SiNF (Pmn2_1, #31)
functional: r2SCAN+rVV10
E_nonpolar − E_polar: 253 meV/atom

Sr2MgSnS5 (Cmc21)
functional: r2SCAN meta-GGA
E_nonpolar − E_polar: 96.5 meV/atom